r2SCAN run on RhErSi (Pnma, no. 62) finished: states at the Fermi level per eV per atom of its element (Er 5d) = 0.43, states at the Fermi level per eV per atom of its element (Rh 4d) = 0.35, states at the Fermi level per eV per atom of its element (Si 3p) = 0.30
r2SCAN+rVV10 run on C₁₃H₁₉ClO₃ (P2₁, no. 4) finished: electrons per atom (filled shells, Cl 3p) = 5.1, band centre from the valence band top (filled shells, Cl 3p) = -2.72 eV
r2SCAN run on K₂TiI₆O₁₈ (R-3, no. 148), at 600 K finished: lattice thermal conductivity (a) = 1.1 W/(m K), lattice thermal conductivity (b) = 1.1 W/(m K), lattice thermal conductivity (c) = 0.97 W/(m K)
r2SCAN run on GaPd₂Ba₂ (Fdd2, no. 43) finished: electrons per atom (filled shells, Ba 5p) = 6.0, band centre from the Fermi level (filled shells, Ba 5p) = -13.97 eV, electrons per atom (filled shells, Pd 4d) = 9.5, band centre from the Fermi level (filled shells, Pd 4d) = -2.88 eV, electrons per atom (filled shells, Ga 4s) = 1.5, band centre from the Fermi level (filled shells, Ga 4s) = -6.18 eV
HSE06 + spin-orbit coupling run on BiScTe3 (R3m) finished: undoped conductivity over relaxation time (300 K) = 0.62 ×10¹⁸ per Ω m s, undoped conductivity over relaxation time (600 K) = 1.6 ×10¹⁸ per Ω m s, undoped conductivity over relaxation time (900 K) = 2.9 ×10¹⁸ per Ω m s
r2SCAN+rVV10 shifted to the HSE06 gap run on Al₂HgCaBr₈ (R-3, no. 148) finished: refractive index at 589 nm (across c) = 1.90, refractive index at 589 nm (along c) = 1.92
r2SCAN run on AuCu₆Si₂ (C2/m, no. 12) finished: mean Bader basin volume (Cu) = 11.8 Å³, mean Bader basin volume (Au) = 19.7 Å³, mean Bader basin volume (Si) = 13.2 Å³
HSE06 run on Sr2MgZnBi4 (C2), neutral Zn-on-Mg antisite, 32-atom cell finished: computed gap between filled and empty levels = 0.000 eV
r2SCAN run on PdRhYCa (F-43m, no. 216) finished: elastic constant (C11) = 115 GPa, elastic constant (C12) = 74.5 GPa, elastic constant (C44) = 31.3 GPa
SevenNet-0 (machine-learned potential) run on KCs₅Sb₂ (P-6m2, no. 187) (remark: without LO-TO splitting) finished: top optical phonon = 85 cm-1
r2SCAN+rVV10 run on NdSe₂ (P2₁/c, no. 14) finished: electron mass (along c) = 0.31 m_e, electron mass (along b) = 0.31 m_e, electron mass (along a) = 0.59 m_e
r2SCAN run on CuCoCa₂N (P4/mmm, no. 123) finished: colour CIELAB (L*) = 73, colour CIELAB (a*) = 3, colour CIELAB (b*) = 1, colour CIELAB (C*) = 3
HSE06 run on Cs2KReO4 (I-4) finished: computed band gap = 2.94 eV
r2SCAN+rVV10 run on C₈H₆Br₂Cu₂N₄ (P2₁/c, no. 14) finished: field gradient Vzz (Cu) = 3.93 ×10²¹ V/m², field gradient's asymmetry (Cu) = 0.82, quadrupole coupling size (Cu) = 20.9 MHz, highest NQR line (Cu) = 11.5 MHz, field gradient Vzz (Br) = -12.0 ×10²¹ V/m², field gradient's asymmetry (Br) = 0.30
MACE-MPA-0 (machine-learned potential) run on TaAlPb₂O₆ (R-3, no. 148) finished: lowest optical phonon at the zone centre (negative if imaginary) = 20.26 cm⁻¹
an estimate of Ce³⁺'s light (r2SCAN+U ΔSCF and a learned potential's force constants) run on Be₂Y₂SiO₇ (P2₁, no. 4) finished: estimated width of each of Ce³⁺'s two emission bands at 300 K = 222 meV
r2SCAN+rVV10 run on PdSnF6 (R-3) finished: bulk modulus = 37 GPa
r2SCAN run on ZnAg₃Y₄ (Pmm2, no. 25) finished: magnetisation = 0.012 T, spin polarisation at Fermi level = 3 %
r2SCAN run on Co₅Re (Pmmn, no. 59) finished: volume = 11.1 Å³/atom
r2SCAN run on rocksalt ZrN (Fm-3m, no. 225) finished: lowest plasma frequency of any direction = 8.93 eV, highest plasma frequency of any direction = 8.93 eV, plasma frequency along a = 8.93 eV, plasma frequency along b = 8.93 eV, plasma frequency along c = 8.93 eV, root-mean-square Fermi velocity = 10.59 10⁵ m/s
BEEF-vdW run on Ge₃Te₄ (R-3m, no. 166), nanosheet, 1 layer (remark: doubtful) finished: cleavage energy = 0.25 J/m2
r2SCAN+rVV10 with HSE06 band edges run on CaS(100) [Fm-3m]/CaMg₂Sb₂(0001) [P-3m1] junction finished: valence offset (film less substrate) = -2.44 eV, conduction offset (film less substrate) = -0.218 eV
r2SCAN run on Sn₃Ga₃Nb₁₀ (Fmm2, no. 42) finished: resistivity times mean free path along worst axis = 24.8 ×10⁻¹⁶ Ω m²
HSEsol run on Ge finished: electronic permittivity = 15.4; vs experiment: electronic permittivity = 16 (square of refractive index)
r2SCAN run on antiperovskite Ca3BiN (Pm-3m), at 600 K finished: frequency below which heat is carried in 100 nm grains (50%) = 114 cm-1, frequency below which heat is carried in 100 nm grains (90%) = 304 cm-1
r2SCAN run on GaCr₂V (Ama2, no. 40) (remark: without LO-TO splitting) finished: top optical phonon = 269 cm-1
PET-MAD-S 1.6 (machine-learned potential) run on Ga₃ZnPt₂Mg₃ (P-62m, no. 189) finished: lowest optical phonon at the zone centre (negative if imaginary) = 86.80 cm⁻¹
r2SCAN run on Y2RhAuIn4 (Amm2) finished: plasma frequency = 3.59 eV, rms Fermi velocity = 5.47 ×10⁵ m/s, resistivity times mean free path = 22.3 ×10⁻¹⁶ Ω m², lowest plasma frequency = 2.66 eV, highest plasma frequency = 4.41 eV, resistivity times mean free path along best axis = 15.0 ×10⁻¹⁶ Ω m²
r2SCAN run on Sm2Mn3Sb4S12 (P-1) finished: bulk modulus = 44 GPa
r2SCAN+rVV10 shifted to the HSE06 gap run on C₇H₇CuINO₂ (P2₁/c, no. 14) finished: computed onset above band gap = 0.06 eV, onset of direct absorption at 10 per μm = 4.73 eV, direct absorption at 589 nm = 0.87 per μm, efficiency of an ideal solar cell 0.5 μm thick by direct absorption = 17.9 %
r2SCAN run on La₃AsO₃ (C2/m, no. 12) finished: electron density of states mass = 1.4 m_e, effective density of conduction states at 300 K = 4.1e+19 per cm³, distance to the next conduction band = 0.02 eV, hole mass = 0.52 m_e, hole density of states mass = 1.9 m_e, effective density of valence states at 300 K = 6.6e+19 per cm³
HSE06 run on Mn₅Nb₄Zr (1 0 1) surface (P4/mmm, no. 123), 9.0 Å film finished: density of states within about 0.2 eV of the Fermi level = 0.389 states/eV per atom, spin polarisation near the Fermi level = -22.85 %, largest spin moment on one atom = 4.179 μB